Computed values

L12 Rh$_{3}$Nb
functional: r2SCAN+rVV10
volume of the conventional unit cell (4 atoms): 57.30 Å³

MoTaNb$_{2}$ (space group Fm-3m)
functional: PET-OMat-S (machine-learned potential)
volume of the conventional unit cell (16 atoms): 280.9 Å³

SnNiLu (space group Pnma)
functional: GGA-PBE
volume of the conventional unit cell: 235.7 Å³
number of formula units Z: 4

AgCaAs (space group P-62m)
functional: r²SCAN
volume of the conventional unit cell (Z = 3): 192.4 Å³

Ruddlesden–Popper caesium tetrachlorocadmate
functional: optB88-vdW
volume of the conventional unit cell (14 atoms): 468.8 Å³

Ni2CuAg5 (space group P2/m)
functional: EAM (force field)
volume of the conventional unit cell (Z = 1): 122.5 Å³
volume per atom: 15.32 Å³

HgI$_{3}$ (space group C2)
functional: HSE
remark: doubtful: it relaxed to a cell whose proportions differ from the given one's by over 8%
volume of the conventional unit cell (16 atoms): 823.1 Å³
volume per atom: 51.44 Å³

Nb$_{3}$ZrO$_{8}$ (space group Cm)
functional: GGA-PBEsol
volume of the conventional unit cell (24 atoms): 331.3 Å³

ordered Mg$_{0.25}$Hg$_{0.5}$Zn$_{0.25}$Te (space group I-4)
functional: r²SCAN
volume of the conventional unit cell: 530.0 Å³
number of atoms in the cell: 16

HgPb$_{2}$Cl$_{6}$ (space group I4/mmm)
functional: r²SCAN
volume of the conventional unit cell: 500.4 Å³
number of formula units Z: 2

ordered Sn$_{0.5}$Si$_{0.5}$O$_{2}$ (space group P2$_{1}$)
functional: GGA-PBEsol
volume of the conventional unit cell: 175.3 Å³
number of atoms in the cell: 12
volume per atom: 14.61 Å³

Nb$_{2}$CaCN$_{2}$ (space group P6$_{3}$/mmc)
functional: r²SCAN
volume of the conventional unit cell (12 atoms): 145.0 Å³
volume per atom: 12.08 Å³

hexagonal titanium diboride
functional: AM05
volume of the conventional unit cell (3 atoms): 25.18 Å³

SnPt$_{2}$ZnSr (space group I-4m2)
functional: GAM
volume of the conventional unit cell: 229.8 Å³
number of formula units Z: 2

InCoZrMg (space group F-43m)
functional: r²SCAN
volume of the conventional unit cell (16 atoms): 271.3 Å³
volume per atom: 16.95 Å³

Mn2CrS6 (space group C2/m)
functional: rev-vdW-DF2
volume of the conventional unit cell (Z = 2): 303.8 Å³
volume per atom: 16.88 Å³

Ga$_{3}$CoHf$_{4}$ (space group Pmm2)
functional: r²SCAN
volume of the conventional unit cell: 141.7 Å³
number of atoms in the cell: 8

Ni$_{2}$WTaHf$_{2}$Si$_{6}$ (space group Cm)
functional: SevenNet-0 (machine-learned potential)
volume of the conventional unit cell (24 atoms): 369.3 Å³

BeZn$_{4}$S$_{5}$ (space group I-4)
functional: r²SCAN
volume of the conventional unit cell (Z = 2): 369.2 Å³

CuSrBaO$_{2}$Se (space group I4/mmm)
functional: HSEsol
volume of the conventional unit cell (24 atoms): 439.4 Å³
volume per atom: 18.31 Å³

Au$_{3}$AsTe$_{4}$ (space group I-42m)
functional: r²SCAN
volume of the conventional unit cell (16 atoms): 490.7 Å³

LaCdGa2Al4 (space group P4/mmm)
functional: r²SCAN
volume of the conventional unit cell (8 atoms): 164.3 Å³
volume per atom: 20.53 Å³

SrPbSn2O6 (space group P4/mmm)
functional: GGA-PBE
volume of the conventional unit cell (10 atoms): 139.4 Å³

La2Rh3Si5 (space group Ibam)
functional: r²SCAN
volume of the conventional unit cell: 700.0 Å³
number of atoms in the cell: 40
volume per atom: 17.50 Å³